DFT results

orthorhombic NbCo intermetallic in Pmma, orthorhombic; SevenNet-l3i5 (machine-learned potential); cell volume V: 57.28 Å³; number of atoms in the cell: 4
orthorhombic Al3GaPAsSb2 in Amm2, orthorhombic; DFT-r2SCAN; cell volume V (16 atoms): 404.5 Å³
Nb in Pnma; DFT-r2SCAN; cell volume (12 atoms): 217.0 Å³
tetragonal yttrium lead tantalum oxide (YPb2TaO6) in P4/mmm, tetragonal; PET-OMat-S (machine-learned potential); cell volume (10 atoms): 150.0 Å³
Dy5Tl3 in P63/mcm; DFT-r2SCAN; volume of the conventional unit cell: 461.4 Å³; number of atoms in the cell: 16
orthorhombic TaNb3As2Bi2 in Pmm2, orthorhombic; DFT (LDA); volume of the unit cell: 157.1 Å³; number of atoms in the cell: 8; volume per atom: 19.64 Å³
rhombohedral NaYSeTe in R3m, rhombohedral; DFT-PBEsol; volume of the conventional unit cell (hexagonal axes, 12 atoms): 332.5 Å³; volume per atom: 27.71 Å³
tetragonal yttrium magnesium palladium arsenide (YMgPd5As2) in P4/mmm, tetragonal; DFT-r2SCAN; unit cell volume: 152.3 Å³; number of formula units Z: 1
Mn4Al7 in I4/mmm; DFT-r2SCAN; volume of the conventional unit cell: 316.8 Å³; number of atoms in the cell: 22
trigonal aluminum indium nitride (Al5InN6) in P31m, trigonal; DFT-PBEsol; cell volume V (12 atoms): 134.1 Å³
cubic niobium aluminum fluoride (NbAlF3) in Pm-3m, cubic; DFT-r2SCAN; volume of the unit cell (Z = 1): 77.27 Å³
AgTlSe in Pnma; DFT-HSE06; volume of the conventional unit cell (12 atoms): 301.0 Å³; volume per atom: 25.08 Å³
rhombohedral Ta2Mo3 intermetallic in R-3m, rhombohedral; DFT-PBEsol; cell volume V (hexagonal axes): 242.2 Å³; number of formula units Z: 3
tetragonal copper gallium aluminum telluride (Cu2GaAlTe4) in I-4, tetragonal; DFT-r2SCAN; cell volume V (16 atoms): 437.9 Å³; volume per atom: 27.37 Å³
tetragonal SiSe2 in I-42d, tetragonal; MS2; unit cell volume (12 atoms): 318.1 Å³
tetragonal silver zinc tin sulfide (Ag2ZnSnS4) in I-42m, tetragonal; TM; unit-cell volume: 360.5 Å³; number of formula units Z: 2; volume per atom: 22.53 Å³
SiSn in Cm; PET-OMat-S (machine-learned potential); unit cell volume (24 atoms): 666.3 Å³
monoclinic niobium boride (NbB) in P2_1/m, monoclinic; DFT-r2SCAN; volume of the unit cell: 45.66 Å³; number of formula units Z: 2
orthorhombic In4B4P2Sb3As3 in Fmm2, orthorhombic; DFT-r2SCAN; unit-cell volume: 1393 Å³; number of formula units Z: 4; volume per atom: 21.77 Å³
tetragonal titanium tantalum oxide (TiTaO4) in I4_1md, tetragonal; MACE-MPA-0 (machine-learned potential); unit-cell volume: 275.7 Å³; number of atoms in the cell: 24
trigonal GaAl2Sb2As in P3m1, trigonal; PBEsol+D3(BJ); unit cell volume (Z = 1): 158.7 Å³
orthorhombic Al6P5Sb in Pmm2, orthorhombic; PET-MAD-S 1.6 (machine-learned potential); unit-cell volume: 261.7 Å³; number of formula units Z: 1; volume per atom: 21.81 Å³
CoMnF6 in R-3; CHGNet 0.3.0 (machine-learned potential); cell volume (hexagonal axes): 301.9 Å³; number of formula units Z: 3
hexagonal Y2GeC in P6_3/mmc, hexagonal; MS0; unit cell volume: 166.6 Å³; number of atoms in the cell: 8